Computed values

## TaNbNi₂Si₂ (Pmn2₁)
PBE results
magnetic moment per formula unit: 0.00 μB

## Ni₂Ir (Cmcm)
r²SCAN results
magnetic moment per formula unit: 2.02 μB

## Y2PdMn3Ga4 (P-4m2)
AM05 results
remark: another spin order may be lower
magnetic moment per formula unit: 10.06 μB

## Ni11Ge2Te4 (P4mm)
r2SCAN+rVV10 results
remark: the magnetic order is undecided
magnetic moment per formula unit: 0.39 μB